DFT results

YMnTe₃ (P2₁/m) / r²SCAN+rVV10 / unit cell volume: 281.8 Å³ / number of atoms in the cell: 10 / volume per atom: 28.18 Å³